Within LDA, halite (NaCl) (under biaxial strain of +2.4% in the (110) plane, other dimensions fixed) is found to have a strain energy E_s of 5.232 meV atom⁻¹ and a direction-averaged in-plane stress σ_ip (positive for tension) of 1.613 GPa.

AgGaTeS [No. 24] was studied in r2SCAN and r2SCAN+rVV10 (remark: has imaginary modes), where its optical permittivity ε_opt equals 7.97, its index of refraction (n) equals 2.82, its birefringence equals 0.064, its below-bandgap Fresnel reflectance equals 0.227, its electronic polarizability equals 16.8 Å³ per formula unit and its highest polar longitudinal optical phonon frequency equals 350 cm-1.

P63/mmc MoS2(0001) on Pnma NdBO3(011) was studied in r2SCAN+rVV10, where its interface separation energy equals 0.442 J m⁻², its shortest interatomic distance across the interface equals 3.15 Å and its interfacial dipole shift equals 0.288 eV.

MoCu [No. 38] was studied in r2SCAN, where its λ_e-ph equals 0.716 and its conduction-electron mean free path at room temperature equals 2.467 nm.

Within r2SCAN+U, Y3MnO7 [C2221] is found to have a formation energy relative to the convex hull of 83 meV atom⁻¹ and a mass per unit volume of 5.20 g/cm³.

O at the P position (O_P) in MgP2 [No. 96] (crystallographic site 8b, atomic coordinates (0.2, 0.72, 0.44)) was studied in r2SCAN with HSE06 band edges, where its zero-phonon energy for electron capture at a centre of charge +1 equals 1.11 eV, its relaxation energy E_rel (electron capture, initial charge +1) equals 0.84 eV, its average vibrational quantum for electron capture by a centre of charge +1 equals 19 meV, its lower limit on the Huang–Rhys factor for electron capture by a center of charge +1 equals 44.3 and its classical ΔE_b for nonradiative electron capture at charge +1 equals 0.02 eV.

Within r2SCAN, Ba3Gd2P4S16 [Pbcn] (remark: in its own antiferromagnetic order) is found to have a magnetization M of 0.00 Bohr magnetons per atom.

Sr2SnI6 [No. 166] was studied in r2SCAN+D3(BJ), where its enthalpy of formation equals -1.72 eV per atom.